Calculated properties

Experiment gives O3SiSr (C2/c) a formation enthalpy of -1633.9 kJ/mol (298 K).
Task: estimate the r²SCAN+rVV10 result for α-O3SiSr.
Answer: ΔHf -3.31 eV per atom

Q: What does DFT-r2SCAN give for F6KTa [Fm-3m]?
A: The 3p-projected electron count per K site in the occupied bands is 6.0, the K 3p-band center vs. VBM (occupied states) is -8.22 eV, the 5d-projected electron count per Ta site in the occupied bands is 2.0, the Ta 5d-band center vs. VBM (occupied states) is -2.48 eV, the 2p-projected electron count per F site in the occupied bands is 5.5 and the F 2p-band center vs. VBM (occupied states) is -1.07 eV.

Q: What does DFT-HSE06 give for the (001) surface of MgP4 [P21/c] (ending in half a plane of Mg over P, from the bulk band edges)?
A: The valence band maximum below the vacuum level is 4.95 eV.

Experimentally, SeZn (F-43m) has a band gap of 2.67 eV (300 K, direct).
Task: estimate the BEEF-vdW result for zinc-blende SeZn [F-43m].
Answer: theoretical electronic band gap 1.10 eV

Task: estimate the DFT-r2SCAN result for BaCaAg10 [Pmmm].
Answer: T_vis of a 10 nm film 49 %, energy width ΔE of the hyperbolic window 0.00 eV and ⟨ε2^inter⟩ (800–2500 nm) 27

Q: What does DFT-r2SCAN give for Pd2Sn4Sr3 [C2/m]?
A: The V/N is 27.1 Å³/atom.

Task: estimate the DFT-r2SCAN result for Pd5Pt4 [I4/mmm].
Answer: unscreened plasma energy of the conduction electrons 7.98 eV, smallest principal Drude plasma energy ħω_p 7.73 eV, energy of the lowest-lying plasmon 22.32 eV, localised surface plasmon Q factor (−ε1/ε2) for 633 nm light 1.4, αs (opaque sample) 18 % and T_vis of a 10 nm film 22 %

Task: estimate the r²SCAN with HSE06 band edges result for substitutional N on the O site (N_O) in cubic HfO7V2 [Pa-3] (site 4b at 0.5 0.5 0.5).
Answer: zero-phonon energy for electron capture at a centre of charge 0 2.28 eV, lattice relaxation energy for electron capture by the 0 charge state 0.99 eV, avg. phonon energy (e⁻ capture at q = 0) 85 meV, Huang–Rhys factor (lower bound) for electron capture in the 0 charge state 11.7, classical barrier for nonradiative electron capture in the 0 charge state 0.42 eV and Eem (radiative e⁻ capture, initial charge 0) 1.29 eV